AgGa(CO3)2 (R-3), Cd_Ag; the study of a defect in HSE06 (on r2SCAN+rVV10's structures); dopant donor level below the CBM (HSE06) 0.68 eV; defect acceptor ionization energy E_A − E_V calculated with HSE06 4.42 eV; deepest defect level from the nearest band edge (HSE06) 0.68 eV
ordered CdTe0.75Se0.25 (I-42m), I_Te; a hydrogen-like model (on r2SCAN's band mass) (remark: a hydrogen-like estimate); dopant donor level below the CBM (HSE06) 0.01 eV; deepest defect level from the nearest band edge (HSE06) 0.01 eV